Q: What does r2SCAN+rVV10 with HSE06 band edges give for a Na-for-Hg substitution (Na_Hg) in tetragonal HgAg2I4 in P-42m (in equilibrium with the phases into which the crystal would decompose) (remark: further charges may be stable)?
A: The midgap formation energy is 0.65 eV.

Task: estimate the DFT-r2SCAN result for tetragonal GaPt6La2B in I4mm (remark: metallic, and in good metals electrons carry most of the heat).
Answer: Pugh ratio (K/G) 3.08, longitudinal elastic wave velocity (v_l) 3.94 km s⁻¹, S-wave velocity V_S 1.87 km s⁻¹, Debye-averaged speed of sound 2.11 km s⁻¹, Debye temperature 238 K and minimum lattice thermal conductivity 0.62 W/m·K

Task: estimate the r2SCAN+rVV10 result for the (114) surface of CuAuSn in I4/mmm.
Answer: surface energy γ 1.1 J m-2

Task: estimate the r2SCAN with HSE06 band edges result for interstitial Ag (Ag_i) in beta-Ga2O3.
Answer: zero-phonon line energy E_ZPL for capture of an electron by the defect with charge +2 3.02 eV, reorganisation energy λ for electron capture by a centre of charge +2 0.70 eV, luminescence peak if a centre of charge +2 captures an electron radiatively 2.32 eV and spectral width of the emission at room temperature (e⁻ capture, initial q = +2) 0.56 eV

Task: estimate the r2SCAN+U result for monoclinic NpInPb2Br8 in P2/m.
Answer: electron occupation of the 6d subshell per neptunium atom 1.7, electron occupation of the 5f subshell per neptunium atom 4.2, centroid of the occupied Np 5f PDOS (E_VBM = 0) -0.63 eV, electron occupation of the 4p subshell per bromine atom 5.4 and centroid of the occupied Br 4p PDOS (E_VBM = 0) -2.57 eV

Task: estimate the DFT-r2SCAN result for trigonal CrVP2 in P-3m1.
Answer: V 3d contribution to N(E_F) in states per eV per V atom 0.26, Cr 3d contribution to N(E_F) in states per eV per Cr atom 0.21 and P 3p contribution to N(E_F) in states per eV per P atom 0.056

Q: What does DFT (LDA) give for bcc Cr?
A: The net magnetization is 0.0 μB/atom.

Q: What does r2SCAN+U give for rhombohedral Re2CoBa4O12 in R-3m (at 600 K)?
A: The κ_L along a is 2.0 W/m·K, the lattice thermal conductivity along the b axis is 2.0 W/m·K and the lattice part of the thermal conductivity along c is 1.4 W/m·K.

Q: What does DFT-r2SCAN give for monoclinic Ag2Mg5Sc4 in P2/m?
A: The spectral extent of optical hyperbolicity is 0.00 eV and the average interband dielectric loss factor ε″ over the 800–2500 nm band is 43.

Task: estimate the the study of adsorption in BEEF-vdW (on RPBE's structures) result for the (100) facet of A15 SnZr3.
Answer: Bayesian error estimate σ for the adsorption energy of oxygen (BEEF-vdW) 0.24 eV

Q: What does DFT-HSE06 give for B on Ge's site next to P on Si's site in zinc-blende SiGe in F-43m (an ordered alloy) (remark: shallow levels aren't counted)?
A: The lowest-energy charge state throughout the bandgap is 0 e.

Task: estimate the r2SCAN+U result for triclinic MgFeVP4O14 in P1.
Answer: elastic constant C11 148 GPa, elastic constant C12 48.3 GPa, elastic constant C13 44.4 GPa, elastic constant C22 134 GPa, elastic constant C23 49.9 GPa and elastic constant C33 113 GPa